Simulation summary

At the GGA-PBE level, K<sub>2</sub>TiBr<sub>6</sub> (Fm-3m, cubic) shows a D<sub>calc</sub> of 3.35 g/cm3, a signed distance to the hull of all other phases (positive above) of 10 meV per atom and a cohesive energy (E<sub>coh</sub>) of 3.16 eV per atom.